DFT results

Compound	Symmetry	Theory	Remark	Result
VZr2S6	P-31m	r2SCAN	another spin order may be lower	net magnetic moment 1.00 μB/formula unit
monoclinic Zn2CuO3	Cm, monoclinic	r2SCAN+rVV10	another spin order may be lower	magnetic moment per formula unit 1.01 μB
rhombohedral ScBi16Gd15O48	R3, rhombohedral	r2SCAN	the magnetic order is undecided	magnetic moment 7.00 μB/formula unit
monoclinic Pt3Ir4Fe2	C2/m, monoclinic	HSE06	not the ground state	net magnetic moment 8.93 μB per formula unit
monoclinic AlBrF4	P21/c, monoclinic	r2SCAN	-	net magnetic moment 0.00 μB per formula unit
HfTaMo	I4mm	r2SCAN	-	net magnetic moment 0.00 μB per formula unit
rhombohedral Al3Co3Ti2	R3m, rhombohedral	r2SCAN	another spin order may be lower	magnetic moment 5.13 μB per formula unit
C2CuN2S2	P21/c	PBEsol+D3(BJ)+U	another spin order may be lower	total spin moment 1.00 μB/formula unit